KSmO<sub>2</sub> (R-3m, No. 166); HSE06; largest local magnetic moment (spin contribution): 5.003 Bohr magnetons